Computed values

[PBEsol] WPd4 (I4/m, #87): cell volume (Z = 2) = 145.2 Å³, volume per atom = 14.52 Å³
[r2SCAN+SOC] HfV2Ga4 (I4/mmm, #139): volume of the conventional unit cell (Z = 2) = 211.1 Å³
[vdW-DF2] Cu2CoSnS4 (I-42m): unit cell volume = 346.7 Å³, number of formula units Z = 2, volume per atom = 21.67 Å³
[r2SCAN+SOC] ScMg6Y (P4/mmm, #123): unit cell volume = 193.0 Å³, number of atoms in the cell = 8